crystal & symmetry & method & result \\
\hline
ZnPt$_{5}$As & P4/mmm & r2SCAN & shear modulus of elasticity 73.0 GPa; Young's modulus E 197 GPa; Poisson's ratio (μ) 0.35; density 16.9 g/cm^3; B 214 GPa; universal elastic anisotropy (A$_{U}$) 0.38 \\
Cr$_{2}$NbP & Cmcm & r2SCAN & shear modulus of elasticity 94.1 GPa; Young's modulus E 233 GPa; Poisson's ratio (μ) 0.24; density 6.82 g/cm^3; B 149 GPa; universal elastic anisotropy (A$_{U}$) 0.47 \\
Pt$_{2}$Pd$_{2}$Nb & C2/m & r2SCAN & shear modulus of elasticity 84.7 GPa; Young's modulus E 227 GPa; Poisson's ratio (μ) 0.34; density 15 g/cm^3; B 234 GPa; universal elastic anisotropy (A$_{U}$) 0.71 \\
Mg3In2Se6 & P-3m1 & r2SCAN & shear modulus of elasticity 16 GPa; Young's modulus E 41 GPa \\
K4Al3Si3O12Cl & P-43n & r2SCAN & shear modulus of elasticity 35.5 GPa; Young's modulus E 92.8 GPa; Poisson's ratio (μ) 0.31; density 2.28 g/cm^3; B 80.0 GPa; universal elastic anisotropy (A$_{U}$) 0.19 \\
AuPt$_{2}$ & P$\bar{3}$m1 & r2SCAN & shear modulus of elasticity 44 GPa; Young's modulus E 125 GPa \\
Ag2SnTe2 & Pm & r2SCAN+rVV10 & shear modulus of elasticity 9.3 GPa; Young's modulus E 25.4 GPa; Poisson's ratio (μ) 0.37; density 7.05 g/cm^3; B 29.8 GPa; universal elastic anisotropy (A$_{U}$) 2.1 \\
Dy$_{2}$PtAl$_{6}$Si$_{4}$ & R-3m & r2SCAN & shear modulus of elasticity 54.9 GPa; Young's modulus E 138 GPa; Poisson's ratio (μ) 0.25; density 5.24 g/cm^3; B 93.0 GPa; universal elastic anisotropy (A$_{U}$) 0.24 \\
Ti$_{8}$O$_{13}$ & R$\bar{3}$ & r2SCAN+U & shear modulus of elasticity 67 GPa; Young's modulus E 176 GPa \\
AgPt$_{8}$Ca$_{3}$ & R3m & r2SCAN & shear modulus of elasticity 67.9 GPa; Young's modulus E 178 GPa; Poisson's ratio (μ) 0.31; density 13.6 g/cm^3; B 155 GPa; universal elastic anisotropy (A$_{U}$) 0.27 \\
GaMgAs & C2 & r2SCAN & shear modulus of elasticity 29.3 GPa; Young's modulus E 74.5 GPa; Poisson's ratio (μ) 0.27; density 4.18 g/cm^3; B 54.3 GPa; universal elastic anisotropy (A$_{U}$) 0.35 \\
Sr(ClO$_{4}$)$_{2}$·4H$_{2}$O & P$\bar{1}$ & r2SCAN+rVV10 & shear modulus of elasticity 9.3 GPa; Young's modulus E 24.9 GPa; Poisson's ratio (μ) 0.34; density 2.48 g/cm^3; B 24.9 GPa; universal elastic anisotropy (A$_{U}$) 1.3 \\